Calculated properties

| Crystal | Symmetry | Case | Method | Change of net moment [μB] |
|---|---|---|---|---|
| Te3Cl2 | P21/c | neutral Te vacancy, site 4e at 0.01 0.25 0.41, Te-rich | r2SCAN+rVV10 | 0.0 |